Simulation summary

When EuCu2 (Imma) is calculated with r2SCAN, the unit cell volume (Z = 4) is 229.0 Å³. When Cd<sub>4</sub>Ge<sub>2</sub>La<sub>2</sub>Ni (I4/mmm) is calculated with PBEsol, the unit cell volume is 405.2 Å³, the number of formula units Z is 2 and the volume per atom is 22.51 Å³. We ran r²SCAN+rVV10 on AgO<sub>6</sub>TaW (R3) and found that its unit-cell volume (hexagonal axes) is 343.7 Å³ and its number of formula units Z is 3. We ran rev-vdW-DF2 on GeO<sub>4</sub>Zn<sub>3</sub> (R3m) and found that its volume of the conventional unit cell (hexagonal axes, Z = 3) is 301.7 Å³.